- AgInS2 (space group Pna21), Tb on Ag's site: DFT-HSE06 (remark: further charges may be stable; 4f levels left out) (+/2+) CTL above the VBM 1.51 eV, (+/2+) CTL below the CBM 0.10 eV, (0/+) CTL above the VBM 1.58 eV, (0/+) CTL below the CBM 0.02 eV
- zircon-type ScPO4 (space group No. 141), hydrogen in an interstitial position (H_i): DFT-HSE06 (-/+) CTL above the VBM 4.91 eV, (-/+) CTL below the CBM 1.79 eV
- TiSi2O6 (space group No. 15), titanium-site neodymium (Nd_Ti): DFT-HSE06 (remark: further charges may be stable; 4f levels left out) (-/0) CTL above the VBM 1.11 eV, (-/0) CTL below the CBM 4.10 eV
- LaSb5O12 (space group No. 166), oxygen-site chlorine (Cl_O), 18h site at (0.13, 0.87, 0.72): r2SCAN with HSE06 band edges (-/+) CTL above the VBM 3.45 eV, (-/+) CTL below the CBM 1.25 eV
- BaSrMgSi2O7 (space group No. 4), strontium-site lithium (Li_Sr): r2SCAN with HSE06 band edges (remark: further charges may be stable) (-/0) CTL above the VBM 1.79 eV, (-/0) CTL below the CBM 4.51 eV
- GaVO4 (gallium vanadium oxide) (space group No. 12), gallium-site silicon (Si_Ga): r2SCAN with HSE06 band edges (remark: further charges may be stable) (0/+) CTL above the VBM 2.98 eV, (0/+) CTL below the CBM 0.73 eV
- AgZn2InTe4 (space group I-42m), N on Te's site: r2SCAN+rVV10 with HSE06 band edges (-/0) CTL above the VBM 0.05 eV, (-/0) CTL below the CBM 1.48 eV
- SrCa3O4 (space group Pm-3m), La on Sr's site: DFT-HSE06 (0/+) CTL above the VBM 5.00 eV, (0/+) CTL below the CBM 0.03 eV
- Ba2Ge2Te5 (space group Pna21), Br on Te's site, site 4a at 0.08 0.7 0.55: DFT-HSE06 (remark: further charges may be stable) (-/+) CTL above the VBM 1.17 eV, (-/+) CTL below the CBM 0.18 eV
- Ga8SbAs7 (space group No. 216), gallium-site magnesium (Mg_Ga), site multiplicity 16, Wyckoff letter e, coordinates 0.62 0.62 0.62: DFT-HSE06 (-/0) CTL above the VBM 0.03 eV, (-/0) CTL below the CBM 0.88 eV
- CuNbS3 (copper niobium sulfide) (space group No. 62), copper-site magnesium (Mg_Cu): r2SCAN with HSE06 band edges (0/+) CTL above the VBM 0.96 eV, (0/+) CTL below the CBM 0.06 eV
- tetragonal YPO4, hydrogen in an interstitial position (H_i): r2SCAN with HSE06 band edges (-/+) CTL above the VBM 4.78 eV, (-/+) CTL below the CBM 3.05 eV
- Ba3Al(BO3)3 (space group No. 148), boron antisite on the aluminum site (B_Al): DD-RSH-CAM (-/0) CTL above the VBM 6.77 eV, (-/0) CTL below the CBM 1.50 eV, (2-/-) CTL above the VBM 6.83 eV, (2-/-) CTL below the CBM 1.43 eV, (3-/2-) CTL above the VBM 7.46 eV, (3-/2-) CTL below the CBM 0.81 eV
- calcite-type InBO3 (space group No. 167), oxygen interstitial (O_i): DD-RSH-CAM (0/+) CTL above the VBM 1.95 eV, (0/+) CTL below the CBM 4.45 eV, (-/0) CTL above the VBM 4.19 eV, (-/0) CTL below the CBM 2.20 eV, (2-/-) CTL above the VBM 4.27 eV, (2-/-) CTL below the CBM 2.12 eV
- cinnabar (HgS) (space group No. 154), sulfur-site phosphorus (P_S): DFT-HSE06 (remark: further charges may be stable) (+/3+) CTL above the VBM 0.53 eV, (+/3+) CTL below the CBM 1.77 eV, (-/+) CTL above the VBM 0.96 eV, (-/+) CTL below the CBM 1.34 eV
- α-Al2O3 (space group No. 167), calcium–zirconium defect pair (Ca_Al–Zr_Al): DFT-HSE06 (+/2+) CTL above the VBM 0.32 eV, (+/2+) CTL below the CBM 7.78 eV, (0/+) CTL above the VBM 0.68 eV, (0/+) CTL below the CBM 7.43 eV, (-/0) CTL above the VBM 6.57 eV, (-/0) CTL below the CBM 1.54 eV
- CdZnSe2 (cadmium zinc selenide) (space group No. 156), selenium-site fluorine (F_Se), 1b position, fractional coordinates 1/3, 2/3, 0.85: DFT-HSE06 (-/+) CTL above the VBM 1.45 eV, (-/+) CTL below the CBM 0.31 eV
- Cu2MgSnTe4 (space group I-42m), Ni on Sn's site: DD-RSH-CAM (2-/-) CTL above the VBM 0.54 eV, (2-/-) CTL below the CBM 0.63 eV
- baddeleyite-type HfO2, magnesium–vacancy defect pair (Mg_Hf–V_O): DFT-HSE06 (remark: the host may rearrange around Mg_Hf–v_O(+2)) (0/2+) CTL above the VBM 0.97 eV, (0/2+) CTL below the CBM 4.72 eV
- tetragonal GeO2, germanium–oxygen divacancy (V_Ge–V_O): PBE0 (remark: the host may rearrange around v_Ge–v_O(+1); v_Ge–v_O can rearrange into a lower defect) (-/+) CTL above the VBM 1.68 eV
- ZnO (zinc oxide), zinc divacancy (V_Zn–V_Zn): DFT-HSE06 (remark: the host may rearrange around v_Zn–v_Zn(-1)) (3-/-) CTL above the VBM 1.65 eV, (3-/-) CTL below the CBM 0.88 eV
- h-BN (space group P63/mmc), interstitial H: DFT-HSE06 (remark: The perfect crystal gains by a distortion that a defect or a carrier set off in another calculation, so it is probably unstable at 0 K, and these numbers are for the undistorted form) (-/+) CTL above the VBM 2.85 eV, (-/+) CTL below the CBM 2.02 eV
- Ba2Al2O5 (barium aluminum oxide) (space group No. 74), vacancy on the oxygen sublattice (V_O), on the 4c site with fractional coordinates (0.25, 0.25, 0.25): r2SCAN with HSE06 band edges (remark: further charges may be stable; The perfect crystal gains by a distortion that a defect or a carrier set off in another calculation, so it is probably unstable at 0 K, and these numbers are for the undistorted form; From another starting structure this defect rearranged the whole cell, so a lower form exists, its energies are upper limits, and its levels may be wrong) (+/2+) CTL above the VBM 1.90 eV, (+/2+) CTL below the CBM 2.27 eV, (0/+) CTL above the VBM 2.39 eV, (0/+) CTL below the CBM 1.78 eV
- hexagonal BaTiO3 (space group No. 194), oxygen interstitial (O_i): DD-RSH-CAM (remark: further charges may be stable; The perfect crystal gains by a distortion that a defect or a carrier set off in another calculation, so it is probably unstable at 0 K, and these numbers are for the undistorted form) (2-/0) CTL above the VBM 3.04 eV, (2-/0) CTL below the CBM 1.24 eV
- ScGeSbO6 (space group P42nm), N on O's site, site 4c at 0.18 0.18 0.49: DFT-HSE06 (-/0) CTL above the VBM 2.09 eV, (-/0) CTL below the CBM 1.70 eV
- ZrSiO4 (space group No. 141), yttrium–yttrium defect pair (Y_Zr–Y_Zr): DFT-HSE06 (-/0) CTL above the VBM 0.51 eV, (-/0) CTL below the CBM 5.95 eV, (2-/-) CTL above the VBM 0.75 eV, (2-/-) CTL below the CBM 5.70 eV
- Bi4SiTe7 (space group P-3m1), Te vacancy, site 2c at 0 0 0.22: r2SCAN+rVV10 with HSE06 band edges (remark: further charges may be stable; By its imaginary polar vibration the perfect crystal would distort at 0 K, and these numbers are for the undistorted form) (0/2+) CTL above the VBM 0.43 eV, (0/2+) CTL below the CBM 0.49 eV, (2-/0) CTL above the VBM 0.58 eV, (2-/0) CTL below the CBM 0.34 eV
- 2H-MoS2 (space group P63/mmc), Be on Mo's site: DD-RSH-CAM (remark: further charges may be stable) (-/0) CTL above the VBM 0.40 eV, (-/0) CTL below the CBM 1.07 eV
- Sr3Ge2B6O16 (space group No. 2), oxygen-site fluorine (F_O), Wyckoff 2i, at 0.19 0.32 0.99 in direct coordinates: DFT-HSE06 (-/+) CTL above the VBM 4.75 eV, (-/+) CTL below the CBM 1.86 eV
- BaPdS2 (barium palladium sulfide) (space group No. 63), palladium interstitial (Pd_i): DFT-HSE06 (remark: further charges may be stable) (0/2+) CTL above the VBM 0.47 eV, (0/2+) CTL below the CBM 0.72 eV
- zinc-blende BP (space group F-43m), O on P's site: r2SCAN with HSE06 band edges (-/0) CTL above the VBM 1.85 eV, (-/0) CTL below the CBM 0.12 eV
- CsSb(PO4)2 (space group No. 147), antimony-site thulium (Tm_Sb): r2SCAN with HSE06 band edges (remark: further charges may be stable; 4f levels left out) (2-/-) CTL above the VBM 2.59 eV, (2-/-) CTL below the CBM 2.65 eV